First-principles data

1. RaCo2(PO4)2 in P-3, no. 147: PBEsol+DMFT at 600 K with no U on the anions, paramagnetic, at long wavelengths long-wave refractive index by DMFT 1.656
2. NaGe2N3 in Cmc21, no. 36: DFT (r2SCAN) mean phonon frequency (Na) 213 cm-1, mean phonon frequency (Ge) 282 cm-1, mean phonon frequency (N) 577 cm-1
3. La2CoSn in R3m, no. 160, (11-20) in-plane biaxial strain of +0.8%: DFT (r2SCAN) (remark: without LO-TO splitting) highest zone-center phonon 182 cm-1
4. BaMg2O3 in Immm, no. 71: hybrid DFT (HSE06) formation energy -2.67 eV/atom
5. Pnma NiSi(011) on F-43m InSb(100): r²SCAN+rVV10 shortest distance across 2.55 Å
6. K2NaInBr4 in P2/m, no. 10, O_i[0], 32-atom simulation cell: PBE0-1/3 computed widest gap near the Fermi level 4.198 eV, computed gap between filled and empty levels 4.198 eV
7. Y3NbN4 in Cmmm: DFT (r2SCAN) formation energy -1.73 eV/atom
8. Sn3SeS2 in P-3m1, no. 164, p-type carriers: HSE06+SOC highest power factor over relaxation time (600 K) 53 ×10¹⁰ W/(m K² s), highest power factor over relaxation time (900 K) 98 ×10¹⁰ W/(m K² s)
9. Y2HfAlN in P4/mmm: DFT (r2SCAN) unscreened plasma energy of free electrons 4.00 eV, least unscreened plasma energy over polarisations 3.64 eV, lowest plasmon 0.85 eV, width of clear window above plasmon 0.00 eV, sunlight absorbed by an opaque piece 49 %, daylight through a 10 nm film 19 %
10. ZnTe in F-43m, N on Te's site next to P on Te's site: hybrid DFT (HSE06) (remark: the host may rearrange around N_Te–P_Te(+2)) binding energy (positive if they attract) (Fermi level at the valence band's top) 1.04 eV
11. spinel cobalt ferrite in Fd-3m, no. 227: DFT (r2SCAN) lattice constant a 8.418 Å, density 5.225 g/cm³, mean distance to the nearest neighbour 1.958 Å [lab value: a = 8.412 Å (cubic spinel, ceramic, 298 K, XRD), density = 5.29 g/cm³ (inverse spinel, 298 K, X-ray density)]
12. SrCd3O4 in Cmmm, no. 65: hybrid DFT (HSE06) volume 13.9 Å³/atom